Simulation summary

Sn(110) (I4$_1$/amd)/Ti$_3$AlC(100) (Pm$\bar{3}$m), lattice match 3 was studied in r2SCAN+rVV10, where its interface separation energy equals 2.15 J/m2, its minimum interfacial distance equals 2.33 Å and its contact potential difference Φ(Sn) − Φ(Ti$_3$AlC) equals 0.180 eV.
Ca$_2$Mg$_3$Pd$_4$ (space group Cmce, #64) was studied in r²SCAN, where its cell volume per atom equals 19.7 Å³/atom.
Within r2SCAN+rVV10 with HSE06 band edges, Pm-3m TlBr(110) on P63mc ZnO(11-20) is found to have a valence band offset (TlBr relative to ZnO) of 0.488 eV and a conduction band offset (TlBr relative to ZnO) of -0.183 eV.
A (110) slab of Nb$_4$Co$_4$Si$_7$ (space group I4/mmm, #139) (terminated by a half layer of Si, with 2 Si and Nb beneath) was studied in r²SCAN, where its WF equals 4.96 eV.